{"formula": "ScCuSb", "sg": "#160", "case": "elements: metals", "xc": "r2SCAN", "remark": "another defect is cheaper", "lowest formation energy of an AB + BA antisite defect pair [eV]": 3.10}
{"formula": "Li₃NbO₄", "sg": "#12", "case": "elements: metals", "xc": "r2SCAN", "lowest formation energy of an AB + BA antisite defect pair [eV]": 1.53}
{"formula": "HfSi₂P₄", "sg": "#166", "case": "elements: metals", "xc": "r2SCAN", "lowest formation energy of an AB + BA antisite defect pair [eV]": 2.11}
{"formula": "Ge4SiS6", "sg": "Cc", "xc": "r²SCAN+rVV10", "lowest formation energy of an AB + BA antisite defect pair [eV]": 0.94}
{"formula": "Pr₂ZrS₅", "sg": "#62", "case": "elements: metals", "xc": "r2SCAN", "lowest formation energy of an AB + BA antisite defect pair [eV]": 1.62}
{"formula": "ScNi₃", "sg": "#194", "case": "elements: metals", "xc": "r2SCAN", "lowest formation energy of an AB + BA antisite defect pair [eV]": 1.47}
{"formula": "Cu₂HgGeSeS₃", "sg": "#8", "xc": "r2SCAN", "lowest formation energy of an AB + BA antisite defect pair [eV]": 0.31}
{"formula": "WAl₆", "sg": "#63", "case": "elements: metals", "xc": "r2SCAN", "lowest formation energy of an AB + BA antisite defect pair [eV]": 0.76}
{"formula": "NbGe₂", "sg": "#180", "case": "elements: metals", "xc": "r2SCAN", "lowest formation energy of an AB + BA antisite defect pair [eV]": 4.05}